Calculated properties

Crystal & Symmetry & Functional & Result \\
\hline
ZnNi$_{16}$La$_2$ & #160 & r2SCAN + spin-orbit coupling & hardness parameter κ 2.83; theoretical (BH)_max 22 kJ/m³; spin magnetization μ₀M 0.33 T \\
Fe$_{14}$MnCr & #65 & r2SCAN + spin-orbit coupling & hardness parameter κ 0.17; spin magnetization μ₀M 2.24 T \\